{"compound": "CmCl3", "space_group": "P63/m", "method": "MS0", "unit-cell volume (8 atoms) [Å³]": 200.8}
{"compound": "SO2 (sulfur dioxide)", "space_group": "Ima2", "method": "HSE", "unit-cell volume (24 atoms) [Å³]": 609.2}
{"compound": "YN (yttrium nitride)", "space_group": "P63/mmc", "method": "rSCAN", "unit-cell volume (Z = 2) [Å³]": 68.35}
{"compound": "MgAlInSnO6", "space_group": "R3", "method": "r²SCAN", "unit-cell volume (hexagonal axes, Z = 3) [Å³]": 327.9}
{"compound": "MnCrGa", "space_group": "Fmm2", "method": "r²SCAN", "unit-cell volume (Z = 4) [Å³]": 141.4}
{"compound": "Ni11In5", "space_group": "P2/m", "method": "r²SCAN", "unit-cell volume [Å³]": 212.3, "number of atoms in the cell": 16}
{"compound": "Cd2HgZn2Te5", "space_group": "R3m", "method": "GGA-PBEsol", "unit-cell volume (hexagonal axes) [Å³]": 950.4, "number of atoms in the cell": 30}
{"compound": "HfZrO4 (HZO)", "space_group": "Pc", "method": "SevenNet-l3i5 (machine-learned potential)", "unit-cell volume [Å³]": 138.6, "number of atoms in the cell": 12}
{"compound": "Nb2MnAu9", "space_group": "P4/mmm", "method": "HSE", "remark": "doubtful", "unit-cell volume (12 atoms) [Å³]": 214.0}
{"compound": "CaF2", "space_group": "Fm-3m", "method": "HSE", "unit-cell volume [Å³]": 164.4, "number of formula units Z": 4}
{"compound": "FePt (iron platinum)", "space_group": "Pmma", "method": "EAM (force field)", "unit-cell volume (Z = 2) [Å³]": 50.77}
{"compound": "Ti3MoRh2", "space_group": "P4/mmm", "method": "PET-OMat-S (machine-learned potential)", "unit-cell volume (Z = 1) [Å³]": 91.37}
{"compound": "Ta3CoAl2C", "space_group": "Fd-3m", "method": "r²SCAN", "unit-cell volume [Å³]": 1533, "number of formula units Z": 16}
{"compound": "NaNCO", "space_group": "Cmcm", "method": "r2SCAN+rVV10", "unit-cell volume (Z = 4) [Å³]": 220.4, "volume per atom [Å³]": 13.78}
{"compound": "SiGe2C", "space_group": "P3m1", "method": "rev-vdW-DF2", "unit-cell volume [Å³]": 66.17, "number of atoms in the cell": 4}
{"compound": "Ga2AlP3", "space_group": "P3m1", "method": "PW91", "unit-cell volume (6 atoms) [Å³]": 126.7}
{"compound": "RhCu", "space_group": "P3m1", "method": "r²SCAN", "unit-cell volume (4 atoms) [Å³]": 51.26}
{"compound": "In2Ga3P5", "space_group": "I-4m2", "method": "GFN1-xTB (tight binding)", "unit-cell volume (20 atoms) [Å³]": 473.5}
{"compound": "TaTe2", "space_group": "Fmm2", "method": "rVV10", "unit-cell volume [Å³]": 341.8, "number of formula units Z": 4, "volume per atom [Å³]": 28.48}
{"compound": "half-Heusler LiCdP", "space_group": "F-43m", "method": "PBE0", "unit-cell volume (12 atoms) [Å³]": 225.5}
{"compound": "Li2SnSiS4", "space_group": "I-42m", "method": "GGA-PBEsol", "unit-cell volume [Å³]": 308.0, "number of formula units Z": 2}
{"compound": "BaLiSeF", "space_group": "P4/nmm", "method": "SevenNet-0 (machine-learned potential)", "unit-cell volume [Å³]": 176.9, "number of formula units Z": 2}
{"compound": "InGaSe3", "space_group": "R3m", "method": "r2SCAN+rVV10", "unit-cell volume (hexagonal axes) [Å³]": 381.9, "number of atoms in the cell": 15}
{"compound": "BaCa3Sn8", "space_group": "R32", "method": "HISS", "unit-cell volume (hexagonal axes, 36 atoms) [Å³]": 1199, "volume per atom [Å³]": 33.30}
{"compound": "thiospinel CoRh2S4", "space_group": "Fd-3m", "method": "r²SCAN", "unit-cell volume (Z = 8) [Å³]": 947.5}
{"compound": "DyMn6Ge4Si2", "space_group": "P6/mmm", "method": "GGA-PBE", "unit-cell volume [Å³]": 183.4, "number of atoms in the cell": 13}
{"compound": "ScCrGa2", "space_group": "P4/mmm", "method": "GGA-PBEsol", "remark": "not the ground state", "unit-cell volume (Z = 1) [Å³]": 62.66, "volume per atom [Å³]": 15.67}
{"compound": "VNi5", "space_group": "P-62m", "method": "r²SCAN", "unit-cell volume [Å³]": 64.19, "number of formula units Z": 1, "volume per atom [Å³]": 10.70}
{"compound": "Hg2ZnSb2", "space_group": "P3m1", "method": "PET-MAD-S 1.6 (machine-learned potential)", "unit-cell volume [Å³]": 131.3, "number of formula units Z": 1}
{"compound": "Sc2O2Se", "space_group": "I4/mmm", "method": "GGA-PBE", "unit-cell volume [Å³]": 150.7, "number of atoms in the cell": 10}
{"compound": "Cs2PdH2", "space_group": "I4/mmm", "method": "MS2", "unit-cell volume (Z = 2) [Å³]": 270.4}
{"compound": "MnFe5", "space_group": "P1", "method": "MACE-MPA-0 (machine-learned potential)", "unit-cell volume [Å³]": 62.38, "number of atoms in the cell": 6}